First-principles data

Sc5SeS5 in C2/m, #12 by r2SCAN => unit-cell volume 431.9 Å³, number of atoms in the cell 22, volume per atom 19.63 Å³
PbSn2Te3 in P-3m1 by PBEsol => cell volume V (6 atoms) 191.3 Å³
BiYO2Se in Cmcm, #63 by SevenNet-l3i5 (machine-learned potential) => unit-cell volume 375.4 Å³, number of atoms in the cell 20, volume per atom 18.77 Å³
BiZn in Pbca, #61 by PBE => unit-cell volume (Z = 8) 445.2 Å³